Calculated properties

r2SCAN meta-GGA predicts that a self-trapped hole (STH) in MgAu$_2$F$_8$ in P2$_1$/c, no. 14 has a trapping energy of 0.66 eV, a level energy relative to the VBM (E − E$_{VBM}$) of 1.69 eV, a structural distortion energy ΔE$_{dist}$ of 1.03 eV and a hopping energy barrier E$_{hop}$ of 0.17 eV. r2SCAN meta-GGA predicts that an electron trapped by its own lattice distortion in LaY$_3$O$_6$ in C2, no. 5 has a trapping energy of 0.42 eV, a trap level below the conduction band edge of 1.45 eV and a structural distortion energy ΔE$_{dist}$ of 1.03 eV.